Calculated properties

AlLi4O6Ru (C2) / r2SCAN meta-GGA / Curie–Weiss temperature -91 K
NiP2TeO8 (P-1) / r2SCAN+U / Curie–Weiss temperature -1.2 K
F6Na2Nb (P4_2/mnm) / r2SCAN meta-GGA / Curie–Weiss temperature -0.33 K
CuGd2O14S2Te2 (P-1) / r2SCAN+U / Curie–Weiss temperature -0.031 K
Bi2FeO8Sb (Cmmm) / r2SCAN meta-GGA / Curie–Weiss temperature 222 K
Sr2Pb2GdCu3O8 (P4/mmm) / r2SCAN meta-GGA / Curie–Weiss temperature -14 K / spin wave (SW) bandwidth WSW 456 meV
C6H16CoN10O8 (P-1) / r2SCAN+rVV10 / Curie–Weiss temperature -0.45 K
Ni3O8V2 (Cmce) / r2SCAN+U / Curie–Weiss temperature 2.7 K; vs measured: Curie-Weiss temperature = -30 K (kagomé staircase)
B3Fe2Li3MnO9 (P1) / r2SCAN+U / Curie–Weiss temperature -33 K
CsTlCuCl4 (P21/m) / r2SCAN+U+rVV10 / Curie–Weiss temperature -4.6 K
ClGdTe (P4/nmm) / r2SCAN+rVV10 / Curie–Weiss temperature -0.16 K
NNi3Pt (Pm-3m) / r2SCAN meta-GGA / Curie–Weiss temperature 133 K